Calculated properties

formula	symmetry	case	theory	result
ordered Ga0.4Al0.6As	Cm, No. 8	2 GPa	GGA-PBEsol	lowest zone-center optical phonon frequency (negative if imaginary) 67.33 cm⁻¹; mean high-frequency relative permittivity 10.71; directionally averaged long-wavelength refractive index 3.272
ZrSnS2Se2	Cm	-	r2SCAN+D3(BJ)	lowest zone-center optical phonon frequency (negative if imaginary) 39.35 cm⁻¹
Sn2SiS2Se4	P3m1, No. 156	-	r2SCAN+D3(BJ)	lowest zone-center optical phonon frequency (negative if imaginary) 19.05 cm⁻¹
Ir2RhAl3	Cmmm, No. 65	(001) in-plane biaxial strain of +1%	r²SCAN	lowest zone-center optical phonon frequency (negative if imaginary) 110.1 cm⁻¹
Hf2GaSb3	P-4m2, No. 115	1.5 GPa	PET-MAD-S 1.6 (machine-learned potential)	lowest zone-center optical phonon frequency (negative if imaginary) 70.08 cm⁻¹
ordered In0.8Ga0.2Sb	R3m, No. 160	-	PET-OMat-S (machine-learned potential)	lowest zone-center optical phonon frequency (negative if imaginary) 22.55 cm⁻¹
SnBr2I2	C2/c, No. 15	3 GPa	HSE06+D3(BJ)	lowest zone-center optical phonon frequency (negative if imaginary) 30.80 cm⁻¹
Y2Au2Ga	Cmmm, No. 65	-	PET-MAD-S 1.6 (machine-learned potential)	lowest zone-center optical phonon frequency (negative if imaginary) 62.23 cm⁻¹
Ga4Al3As7	R3m, No. 160	-	PET-OMAD-S (machine-learned potential)	lowest zone-center optical phonon frequency (negative if imaginary) 33.95 cm⁻¹; isotropic average of the lattice thermal conductivity tensor at 300 K 24.86 W/m·K; κ_ph(300 K) perpendicular to the c axis 27.75 W/m·K; κ_L along the c axis at 300 K 19.08 W/m·K; average lattice thermal conductivity of the isotopically pure crystal at 300 K 25.10 W/m·K
HfRhIn5	P4/mmm, No. 123	-	r²SCAN	lowest zone-center optical phonon frequency (negative if imaginary) 70.97 cm⁻¹; spectral reflectance at 589 nm 53.73 %; real part of the complex refractive index at 589 nm 3.366; extinction coefficient at 589 nm 3.168; real part of the complex refractive index at 193 nm 0.980; extinction coefficient at 193 nm 2.441
ZrZnGa2	P4/mmm, No. 123	-	vdW-DF2	lowest zone-center optical phonon frequency (negative if imaginary) 105.8 cm⁻¹
tantalum disilicide	Cmcm, No. 63	constrained to the HfSi2 lattice	PET-OMAD-S (machine-learned potential)	lowest zone-center optical phonon frequency (negative if imaginary) 43.62 cm⁻¹